Tl$_{2}$IBr (space group P4/mmm)
functional: r2SCAN+rVV10
unit cell volume: 157.1 Å³
number of formula units Z: 1
volume per atom: 39.28 Å³

Sc$_{4}$CuAg$_{3}$ (space group P4/mmm)
functional: r2SCAN
unit cell volume (8 atoms): 153.4 Å³

Co$_{2}$AgNi$_{5}$ (space group P2)
functional: PET-OMat-S (machine-learned potential)
unit cell volume (Z = 1): 93.14 Å³

CsNa8Br (space group R3m)
functional: optB86b-vdW
unit cell volume (hexagonal axes): 1218 Å³
number of formula units Z: 3
volume per atom: 40.59 Å³